DFT results

| Formula | Space group | Functional | Result |
|---|---|---|---|
| ScPt7Ge2 | I4/mmm, No. 139 | DFT-r2SCAN | unit cell volume 325.0 Å³; number of formula units Z 2; volume per atom 16.25 Å³ |
| SrNi2Ge2 | Fmmm, No. 69 | HSE03 | unit cell volume 358.2 Å³; number of formula units Z 4 |
| Y7Sc4VN12 | Cm, No. 8 | r²SCANh | unit cell volume 627.8 Å³; number of atoms in the cell 48 |
| Ta2N3 | P-4m2 | DFT-r2SCAN | unit cell volume 51.05 Å³; number of formula units Z 1 |
| AuCuIn2Se2Te2 | C2, No. 5 | PET-OMAD-S+D3(BJ) (machine-learned potential) | unit cell volume 436.8 Å³; number of formula units Z 2 |
| NbS2 | C2/m, No. 12 | r²SCAN+rVV10 | unit cell volume 351.4 Å³; number of atoms in the cell 18; volume per atom 19.52 Å³ |
| InN | F-43m | DFT (LDA) | unit cell volume (8 atoms) 122.3 Å³; volume per atom 15.29 Å³ |
| La2ThIr3Cd3 | Amm2, No. 38 | DFT-PBEsol | unit cell volume 397.8 Å³; number of atoms in the cell 18 |
| CuMgV2O6 | Pca21, No. 29 | r²SCAN+U | unit cell volume (Z = 8) 907.2 Å³ |
| In2Ga4AlAs7 | R3m, No. 160 | DFT-r2SCAN | unit cell volume (hexagonal axes) 1024 Å³; number of atoms in the cell 42; volume per atom 24.37 Å³ |
| Cu5NiSn2 | Amm2 | DFT (LDA) | unit cell volume (16 atoms) 209.8 Å³ |
| SnPbGe2Te6 | P312, No. 149 | vdW-DF3-opt2 | unit cell volume 321.9 Å³; number of formula units Z 1 |